Computed values

Calculations on Sr8Mn2PtN8 (C2/m) with r2SCAN (remark: metallic, and in good metals electrons carry most of the heat) yield a bulk over shear modulus of 1.92, a longitudinal sound speed of 4.72 km/s, a transverse sound speed of 2.62 km/s, a mean sound speed of 2.92 km/s, a Debye temperature of 326 K and a minimum lattice thermal conductivity of 0.78 W/(m K).
With r2SCAN, we obtain for Mg4CuAu2 (R-3m) a states at Fermi level with spin-orbit coupling of 0.28 per eV per atom.
With r²SCAN on a learned potential's paths, we obtain for La migration by the vacancy mechanism in orthorhombic LaGaO3 (Pnma) (charge: 3, path: the easiest) a migration barrier of 3.52 eV.
Calculations on CoPt3Ge4 (Pm) with r2SCAN yield a plasma frequency of 3.26 eV, a rms Fermi velocity of 5.28 ×10⁵ m/s, a resistivity times mean free path of 26.5 ×10⁻¹⁶ Ω m², a lowest plasma frequency of 2.95 eV, a highest plasma frequency of 3.56 eV and a resistivity times mean free path along best axis of 25.2 ×10⁻¹⁶ Ω m².